Calculated properties

When a Ce dopant on a Zr site in a-Zr33.33O66.67 (at.%) is calculated with HSE (remark: this method missed its lab check; a learned potential made the glass; only 2 of 6 sites gave a value), the standard deviation over sites of the vertical level above valence band (charge +1 to 0) is 0.22 eV.
When a (001) slab of Ru2GeSi (P21, monoclinic) (film thickness 14.3 Å) is calculated with TPSS (remark: doubtful: it includes the strain energy of another functional's geometry), the surface energy is 2.38 J/m2.
When Zn2MgTe3 (Cc, monoclinic) is calculated with r²SCAN and r²SCAN+rVV10 (remark: signs depend on the cell's orientation), the Pockels coefficient (r51) is -1.72 pm/V, the Pockels coefficient (r13) is -1.66 pm/V, the Pockels coefficient (r53) is 0.01 pm/V and the Pockels coefficient (r31) is -0.01 pm/V.
We ran r²SCAN on BaY2PdO5 (P4/mbm) and found that its bulk modulus is 146 GPa.
We ran r²SCAN on Bi2Ag3K3 (R-3m, rhombohedral) and found that its magnetic moment is 0.00 μB/atom.
We ran r²SCAN+rVV10 and r²SCAN on Hg2MgTe3 (Cmc21, orthorhombic) and found that its strongest infrared line is 250 cm-1, its strongest infrared line's intensity is 200 km/mol, its total infrared intensity is 1066 km/mol and its highest polar longitudinal frequency is 262 cm-1.
We ran r²SCAN on Ga3MnSc3 (C2/m, monoclinic) and found that its shear modulus is 53.1 GPa, its Young's modulus is 131 GPa, its Poisson ratio is 0.24, its density is 4.95 g/cm³, its hydrostatic bulk modulus is 83.2 GPa and its universal anisotropy index is 0.25.
When C2H8CaO6P2 (C2/c, monoclinic) is calculated with r²SCAN+rVV10, the vibrational free energy (50 K) is 181 meV/atom, the vibrational free energy (100 K) is 180 meV/atom, the vibrational free energy (200 K) is 173 meV/atom, the vibrational free energy (298 K) is 162 meV/atom, the vibrational free energy (600 K) is 106 meV/atom and the vibrational free energy (1000 K) is -10 meV/atom.
We ran r²SCAN on GdO(OH) (P21/m) and found that its electron mass (along b) is 0.52 m_e, its electron mass (at 11° from a) is 0.69 m_e and its electron mass (at 11° from the normal to the ab plane) is 0.80 m_e.
When GaLaSe2 (Cm, monoclinic) is calculated with r²SCAN+rVV10 and r²SCAN, the largest shear thickness coupling k2 is 1.3 %, the largest clamped film e31f is 0.47 C/m² and the largest harvesting figure is 1.1 GPa.
When n-type conduction in double perovskite ScNaCs2F6 is calculated with r²SCAN+SOC (remark: The electrons are so heavy that they may hop rather than move in bands, which the calculation assumes), the highest power factor over relaxation time (300 K) is 8.3 ×10¹⁰ W/(m K² s), the highest power factor over relaxation time (600 K) is 5.5 ×10¹⁰ W/(m K² s) and the highest power factor over relaxation time (900 K) is 3.9 ×10¹⁰ W/(m K² s).
We ran r²SCAN+rVV10 on CrPSe3 (Pnma, orthorhombic) and found that its other spins edge below the valence band top is 0.35 eV and its other spins edge above the conduction band bottom is 0.36 eV.
We ran HSE on AcYbS3 (Cmcm, orthorhombic) and found that its theoretical least direct gap is 1.84 eV.
We ran r²SCAN+rVV10 on C14H14N2Na2O5 (Pc, monoclinic) and found that its nearest neighbours (Na–O) is 2.27 Å.
When FeP5O15 (P21/m, monoclinic) is calculated with r²SCAN+U+rVV10, the bulk over shear modulus is 1.61, the longitudinal sound speed is 4.73 km/s, the transverse sound speed is 2.76 km/s, the mean sound speed is 3.06 km/s, the Debye temperature is 378 K and the minimum lattice thermal conductivity is 0.98 W/(m K).
When an In dopant on a Cd site in Hg3CdSe4 (I-42m, tetragonal) (substitution level 1/4) is calculated with r²SCAN, the lattice constant a is 6.207 Å, the lattice constant c is 12.34 Å, the mean distance from the doped site to its 4 nearest neighbours is 2.636 Å and the change in volume per atom is 0.964 %.